| Formula | Symmetry | Method | Result |
|---|---|---|---|
| Br2CuF2K2 | No. 12 | HISS | unit cell volume (14 atoms) 319.1 Å³ |
| Pd2SeTe | No. 187 | DFT-PBEsol | unit cell volume 279.8 Å³; number of formula units Z 3 |
| C2NbSi | No. 115 | DFT-r2SCAN | unit cell volume 49.50 Å³; number of atoms in the cell 4 |
| C3CrTaTi | No. 44 | DFT-PBEsol | unit cell volume 118.1 Å³; number of atoms in the cell 12; volume per atom 9.846 Å³ |
| Rb3YF6 | I4/mmm | DFT-r2SCAN | unit cell volume 469.6 Å³; number of atoms in the cell 20; volume per atom 23.48 Å³ |
| MgNSr3 | No. 221 | optB88-vdW | unit cell volume (Z = 1) 152.5 Å³ |
| AlAsPTl | No. 8 | DFT (LDA) | unit cell volume (Z = 4) 387.5 Å³ |
| Co2Fe3Mn | No. 65 | PET-OMat-S (machine-learned potential) | unit cell volume (Z = 2) 136.2 Å³ |
| MnPbPd2 | No. 225 | DFT-PBEsol | unit cell volume (16 atoms) 266.1 Å³; volume per atom 16.63 Å³ |
| boron monoselenide | No. 164 | SCAN+rVV10 | unit cell volume (Z = 2) 66.25 Å³ |
| Sb2Se3Y4 | No. 215 | PET-OMat-S+D3(BJ) (machine-learned potential) | unit cell volume 316.4 Å³; number of formula units Z 1; volume per atom 35.16 Å³ |
| CuRhZr2 | No. 11 | r2SCAN+rVV10 | unit cell volume (Z = 2) 141.8 Å³; volume per atom 17.73 Å³ |
| VMoSe2S2 | P-6m2 | r2SCAN+rVV10 | unit cell volume (Z = 1) 114.9 Å³ |
| stannous sulfide | No. 139 | MACE-MPA-0 (machine-learned potential) | unit cell volume (8 atoms) 225.2 Å³; volume per atom 28.15 Å³ |
| BaCu2Zn | R3m | DFT-r2SCAN | unit cell volume (hexagonal axes) 268.7 Å³; number of formula units Z 3; volume per atom 22.39 Å³ |
| HfNbV2C4 | Pmm2 | DFT-r2SCAN | unit cell volume 83.46 Å³; number of formula units Z 1 |
| SnWO5 | Pmm2 | DFT-PBE | unit cell volume 187.5 Å³; number of formula units Z 2; volume per atom 13.39 Å³ |
| GeMgPb2S4 | No. 25 | DFT-r2SCAN | unit cell volume (8 atoms) 183.0 Å³ |
| BaNbO6ScSr | No. 129 | MACE-MPA-0 (machine-learned potential) | unit cell volume 284.2 Å³; number of formula units Z 2 |
| terbium tetraboride | No. 127 | r2SCAN+D4 | unit cell volume 201.6 Å³; number of formula units Z 4 |
| LaGd2Ni9 | R-3m | DFT-r2SCAN | unit cell volume (hexagonal axes) 523.4 Å³; number of atoms in the cell 36 |
| fluorite-type PtGa2 | Fm-3m | DFT-r2SCAN | unit cell volume 209.2 Å³; number of atoms in the cell 12 |
| NbWNi2Rh2 | Imm2 | DFT-HSE06 | unit cell volume 162.7 Å³; number of atoms in the cell 12 |
| ordered Ga0.2In0.8As | No. 8 | DFT-PBEsol | unit cell volume (20 atoms) 540.2 Å³ |
| CsFeAs3O9 | P-6c2 | PBE+U | unit cell volume (Z = 2) 479.6 Å³ |
| gamma'-Bi2MoO6 | - | HSEsol | unit cell volume (Z = 16) 2127 Å³ |
| GeO4Si | No. 109 | PBE+D3(BJ) | unit cell volume 211.5 Å³; number of formula units Z 4; volume per atom 8.812 Å³ |
| Bi3Li3Mg5Pb | No. 160 | DFT-r2SCAN | unit cell volume (hexagonal axes) 941.4 Å³; number of atoms in the cell 36; volume per atom 26.15 Å³ |
| BaMg2Pt3 | No. 191 | DFT-r2SCAN | unit cell volume 120.8 Å³; number of formula units Z 1 |
| Mg2Ag2SbAs | P-4m2 | PET-OMAD-S (machine-learned potential) | unit cell volume (6 atoms) 127.3 Å³ |
| Br8In3K2 | No. 12 | r2SCAN+rVV10 | unit cell volume (26 atoms) 841.9 Å³; volume per atom 32.38 Å³ |
| GePb2Sn2 | No. 44 | DFT-PBEsol | unit cell volume 697.4 Å³; number of formula units Z 4 |